Simulation summary

We ran r2SCAN meta-GGA on inverse perovskite InLa3N and found that its volume of the conventional unit cell is 135.6 Å³ and its number of formula units Z is 1.